According to r2SCAN+rVV10+SOC, Pb5SnSe6 in P4/mmm has a volume of the conventional unit cell (Z = 1) of 340.7 Å³. According to r2SCAN, TaOsAs in Pnma has a volume of the conventional unit cell (12 atoms) of 184.9 Å³. At the r2SCAN+rVV10 level, CdTlAs in P4/nmm shows a volume of the conventional unit cell (Z = 2) of 155.8 Å³ and a volume per atom of 25.97 Å³. At the HSE06 level, tetragonal HfNbAg in No. 129 shows a volume of the conventional unit cell of 113.9 Å³ and a number of formula units Z of 2. According to r2SCAN, orthorhombic YMgScO$_4$ in No. 62 has a volume of the conventional unit cell of 317.0 Å³, a number of atoms in the cell of 28 and a volume per atom of 11.32 Å³. At the r2SCAN+rVV10 level, monoclinic K$_3$ScF$_6$ in No. 12 shows a volume of the conventional unit cell (Z = 2) of 338.7 Å³ and a volume per atom of 16.94 Å³. At the HSE06 level, Co2NiMgN in P4/mmm (remark: doubtful: the cell isn't fully relaxed) shows a volume of the conventional unit cell (Z = 1) of 55.12 Å³. At the r2SCAN level, KMgAs in P4/nmm shows a volume of the conventional unit cell of 160.6 Å³ and a number of atoms in the cell of 6.